DFT results

compound & space group & system & theory & remark & result \\
\hline
orthorhombic AuPd5Ti2 & Pbam & - & r2SCAN meta-GGA & - & atomic volume 15.2 Å3/atom \\
half-Heusler BiNiY & - & +2% biaxial strain in the (001) plane & optB88-vdW & - & elastic strain energy 10.53 meV/atom; mean in-plane stress σ∥ (positive = tensile) 3.580 GPa \\
Li3PaS4 & P2/c & Lu on Pa's site & r2SCAN, against HSE06's band edges & - & donor level below the CBM 2.15 eV; energy of the defect's acceptor level (E_VBM = 0) 1.17 eV; photon energy ħω_max at the maximum of the defect emission band 1.21 eV; defect capture barrier Eb (classical) 0.57 eV \\
triclinic CoPb2TeO6 & P-1 & - & HSE06 hybrid DFT & - & calculated smallest direct gap 3.53 eV; calculated electronic band gap Eg with SOC included 3.37 eV \\
orthorhombic PdNa2O2 & Immm & S substitutional on O (S_{O}), in the growth that favours it most & r2SCAN with HSE06 band edges & - & ΔHf (EF = E_VBM + Eg/2) 3.05 eV \\
hexagonal MoW2S6 & P-6m2 & - & r2SCAN+rVV10 shifted to the HSE06 gap & - & n∞ 3.30; electronic contribution to the dielectric constant 10.9; refractive index at a wavelength of 589 nm 3.98; Δn (long-wavelength limit) 0.749; refractive-index anisotropy at 589 nm 1.444; threshold energy for direct absorption of 1 per micrometer 2.14 eV \\
monoclinic Al7InAs7P & Cm & +3% biaxial strain in the (100) plane & TASK & - & calculated smallest direct gap 2.526 eV \\
orthorhombic AuNa2Sb & Cmcm & Mg substitutional on Na (Mg_{Na}) & HSE06 hybrid DFT & further charges may be stable & (0/1+) donor level above the valence band 0.67 eV; (0/1+) donor level below the conduction band 0.00 eV \\
monoclinic PaRbGeO5 & C2/c & - & r2SCAN meta-GGA & - & Rb-site Vzz 6.34 ×10²¹ V/m²; η of the EFG at Rb 0.91; Rb quadrupolar coupling constant CQ (absolute value) 20.5 MHz; Rb NQR frequency ν_NQR (highest line) 11.6 MHz; Pa-site Vzz 50.9 ×10²¹ V/m²; η of the EFG at Pa 0.14 \\
trigonal SbB2O4F & P32 & - & r2SCAN meta-GGA & - & electron Fröhlich parameter αe 5.04; polaron binding energy for electrons 323 meV; m*_pol (electron) 8.0 m_e; valence-band Fröhlich constant 5.04; hole polaron binding energy 324 meV; average longitudinal optical (LO) phonon energy 60 meV \\
monoclinic AgNaKSb & P21/m & - & r2SCAN+rVV10 & - & Sb quadrupolar coupling constant CQ (absolute value) 112 MHz; Sb NQR frequency ν_NQR (highest line) 30.3 MHz \\
tetragonal MgCu2GeTe4 & I-42m & - & r2SCAN+SOC & The undoped crystal's own electrons and holes change the coefficient by 10 μV/K or more up to 10¹⁸ per cm³ at 300 K, up to 10¹⁹ at 600 K and up to 10²⁰ at 900 K, and the second set's often at heavier doping and lower temperature too. Those values hang on the gap, and on giving electrons and holes the same relaxation time. r2SCAN usually makes a gap too narrow. HSE06 gives these bands a gap of 0.71 eV & intrinsic carrier density at 300 K 1.4e+17 cm^-3; intrinsic carrier density at 600 K 4.1e+18 cm^-3; intrinsic carrier density at 900 K 1.9e+19 cm^-3 \\
Ca2Pt7Al12 & P-6 & - & r2SCAN meta-GGA & - & Re(ε) at 633 nm -3.7; imaginary part of the dielectric function at 633 nm 19 \\
β-Ga2O3 & C2/m & C on Ga's site, site 4i at 0.09 0 0.29, in the growth that favours it most & r2SCAN with HSE06 band edges & further charges may be stable & ΔHf (EF = E_VBM + Eg/2) 1.12 eV \\
monoclinic CsSbSe2 & P21/c & - & r2SCAN+rVV10 & - & Sb quadrupolar coupling constant CQ (absolute value) 299 MHz; Sb NQR frequency ν_NQR (highest line) 82.7 MHz \\
Ru3Ni/a-SiO2 stack & - & - & r2SCAN with HSE06 band edges & a learned potential made the glass; doubtful & Schottky barrier Φp 4.84 eV \\